Computed values

RuCuGa<sub>2</sub> (space group Cmme), Ru-99 Mossbauer data
functional: r²SCAN
Ru isomer shift relative to Ru metal: -0.61 mm/s
eQV_zz(Ru): -0.60 mm/s
principal component of the electric field gradient at the ruthenium site: -7.70 ×10²¹ V/m²
EFG asymmetry parameter η at the Ru site: 0.18